* non-crystalline La₁₈.₁₈O₆₃.₆₄Si₁₈.₁₈, phosphorus at the silicon position: DFT-HSE06 (remark: this method failed its lab check; a learned potential made the glass) SD of the (+1/-1) level above E_V over sites 0.23 eV
* KBiSe₂ in R3̄m: DFT-HSE06 optical dielectric constant 8.12, optical index n 2.85, Δn 0.899, normal-incidence reflectance below the band gap 0.231, clamped-ion polarisability 20.1 Å³ per formula unit
* PdₓNi₁₋ₓTe₂ (x = 0.75) in P3̄m1, random solid solution: r2SCAN+rVV10 energy of mixing 4.0 meV/atom, regular-solution interaction parameter 0.064 eV per shared site, density 8.04 g/cm^3, relative excess volume V^E/V_Vegard 0.3 %
* AlN, Oᵢ diffusion, wurtzite, neutral: RPA+ on HSE06's orbitals (remark: r2SCAN's value in the smaller cell, where this and the later corrections are taken, differs from the larger cell's by 0.25 eV; this method missed its lab check) migration energy for three-dimensional diffusion 2.00 eV
* Ca₆ZrSe₈(2 1 0) surface in Fm3̄m, outermost layer Se, subsurface Ca₂ZrSe₂, from the bulk band edges: DFT-HSE06 surface IP 5.79 eV
* BaFe₂(PO₄)₂ in P3₁21: r2SCAN+U average partial charge on barium by Bader partitioning 1.72 e, average partial charge on iron by Bader partitioning 1.50 e, average partial charge on phosphorus by Bader partitioning 3.87 e, average partial charge on oxygen by Bader partitioning -1.56 e
* AlP₁₋ₓSbₓ (x = 0.1875)/In₀.₀₆₂₅Al₀.₆₈₇₅Ga₀.₂₅P interface (substrate: GaP(001)): HSE06 + spin-orbit coupling conduction band offset ΔE_c (positive if lower in AlP₀.₈₁₂₅Sb₀.₁₈₇₅) 0.215 eV, valence band offset ΔE_v (positive if lower in In₀.₀₆₂₅Al₀.₆₈₇₅Ga₀.₂₅P) 0.703 eV, calculated band gap of AlP₀.₈₁₂₅Sb₀.₁₈₇₅ 1.244 eV, calculated band gap of In₀.₀₆₂₅Al₀.₆₈₇₅Ga₀.₂₅P 2.163 eV
* K₃PS₄ in Pnma: an optimally tuned hybrid (PBE-based) calculated difference between the minimum direct gap and the fundamental gap with the optimally tuned hybrid functional 0.00 eV, tuned fraction of short-range exact exchange 37.1 %, WF spread Ω for the orbital used to tune the hybrid 3.14 Å²
* Sr₂Ta₂O₇ in Cmcm, vacant oxygen site, 8f site, fractional coordinates 0, 0.21, 0.01: r2SCAN with HSE06 band edges (remark: further charges may be stable; The perfect crystal gains by a distortion that a defect or a carrier set off in another calculation, so it is probably unstable at 0 K, and these numbers are for the undistorted form) ZPL energy for hole capture by the +1 charge state 3.82 eV, relaxation energy for hole capture in charge state +1 1.36 eV, mean phonon energy of the q → q + 1 hole-capture transition with q = +1 61 meV, lower limit of the Huang-Rhys parameter for hole capture at q = +1 22.3, classical NMP hole-capture barrier (initial charge state +1) 1.11 eV, luminescence band maximum for radiative capture of a hole by the defect with charge +1 2.46 eV
* CeCdPN in R3̄m: DFT-r2SCAN electronic band gap at the r2SCAN level without SOC 0.63 eV
* SrMo2O5(SeO3)2 in P-1: r2SCAN+rVV10 (remark: without LO-TO splitting) ω_max(Γ) 987 cm^-1
* Mg₃Zn₅S₈ in P3m1, neutral native sulfur interstitial, supercell size: 48 atoms, reference: pure elements: PET-OMat-S (machine-learned potential) E_form 1.65 eV
* VWRhPt in Pmmm: HSE12s volume 14.0 Å³ per atom
* Na2Ca2WO6 in C2/m: DFT-r2SCAN volume 14.0 Å³ per atom
* Ni3S2 in R32, (01-12) surface, ending in Ni over 2 S: DFT-r2SCAN workfunction 5.27 eV
* Sr₂Ru₃O₁₀ in P1̄: DFT-r2SCAN bulk modulus 76 GPa
* KAsO₃ in P1̄: DFT-r2SCAN m*_h (∥ [110]) 7.1 m_0, effective hole mass 4° away from the [11̄0] direction 43 m_0
* KSr(BH₄)₃ in Pna2₁: DFT-r2SCAN K/μ 1.79, speed of sound (longitudinal) 4.03 km s⁻¹, transverse elastic wave velocity v_t 2.28 km s⁻¹, average sound velocity 2.54 km s⁻¹, T_Debye 341 K, minimum phonon thermal conductivity 0.98 W/m-K
* BaPb(BO3)2 in R-3: DFT-r2SCAN density 5.59 g/cm^3, formation energy ΔE_cp relative to the most competing phases -8 meV/atom, cohesive energy per atom 5.75 eV per atom
* RbLiUCl₆ in P3̄1c: r2SCAN+U average QTAIM atomic volume of Rb 29.3 Å3, average QTAIM atomic volume of Li 3.8 Å3, average QTAIM atomic volume of U 19.1 Å3, average QTAIM atomic volume of Cl 35.1 Å3
* BaNb2O4 in Pbcm: r2SCAN shifted to the HSE06 gap n_a(589 nm) 3.24, refractive index for 589 nm light polarised parallel to the b-axis 2.23, RI at 589 nm (along c) 3.33
* CuAu8Ge2 in C2/m: DFT-r2SCAN interband imaginary permittivity ε″ at 0.5 eV 92, interband imaginary permittivity ε″ at 0.75 eV 74, interband imaginary permittivity ε″ at 1 eV 52, interband imaginary permittivity ε″ at 1.25 eV 38, interband imaginary permittivity ε″ at 1.5 eV 29, interband imaginary permittivity ε″ at 2 eV 19
* Ta₅Mo₄Ni in P4/mmm: DFT-r2SCAN C11 388 GPa, C12 170 GPa, C13 151 GPa, C33 380 GPa, C44 55.2 GPa, C66 66.3 GPa
* NiIr₂Cu in P4mm: DFT-r2SCAN Cu NQCC (absolute value) 4.21 MHz, frequency of the uppermost Cu NQR line 2.11 MHz
* BaNdGaO₄ in P2₁2₁2₁, neodymium-on-gallium antisite defect: r2SCAN with HSE06 band edges ZPL energy for hole capture by the -2 charge state 4.01 eV, relaxation energy for hole capture in charge state -2 1.26 eV, mean phonon energy of the q → q + 1 hole-capture transition with q = -2 47 meV, classical NMP hole-capture barrier (initial charge state -2) 1.50 eV, luminescence band maximum for radiative capture of a hole by the defect with charge -2 2.75 eV, emission bandwidth at 300 K for hole capture by a center of charge -2 0.68 eV
* La₇CoBr₁₂ in R3̄: r2SCAN+rVV10 cobalt electric field gradient (V_zz) -8.59 ×10²¹ V/m², electric field gradient asymmetry η at the cobalt nucleus 0.53, Co NQCC (absolute value) 87.3 MHz, frequency of the uppermost Co NQR line 18.2 MHz
* In2AsSe in R-3m: DFT-r2SCAN modulus of rigidity (G) 35.8 GPa, E-modulus 91.2 GPa, ν 0.27, density 6.70 g/cm^3, modulus of hydrostatic compression 66.9 GPa, elastic anisotropy (universal index) 0.02
* In₄GaSb₅ in Imm2: DFT-r2SCAN density 5.577 g/cm^3, average nearest-neighbor distance ⟨d_NN⟩ 2.767 Å, length of lattice vector a 4.577 Å, unit-cell parameter b 22.89 Å, lattice parameter c 6.468 Å, mean Sb-site bond distance (CN = 4) 2.804 Å
* In₃Ga₅Se₄S₄ in P1, arsenic at the sulfur position (site 2 of 4), 1 in every 8 substituted: rVV10 (remark: doubtful: the moment doesn't fit the electron count, so bands are partly filled on this k-mesh) total spin magnetic moment of the cell 0.539 μ_B, largest local spin magnetic moment μ_spin 0.062 μ_B
* CaRu₂Al₁₀(0 0 1) surface in Cmcm, outermost layer CaAl₄, subsurface Al: DFT-r2SCAN workfunction 4.09 eV
* RuNb₃(PO₄)₆ in R3: r2SCAN shifted to the HSE06 gap static index of refraction (electronic only) 1.86, optical dielectric constant 3.45, refractive index at 589 nm 2.01, long-wavelength refractive-index anisotropy 0.026, birefringence value (Δn) at λ = 589 nm 0.065, photon energy hν at the 1 per micron onset of direct absorption 2.19 eV
* ScAuPd4 in F-43m, on the lattice of ErAuPd4: PBEsol+U calculated band-gap energy 0.00 eV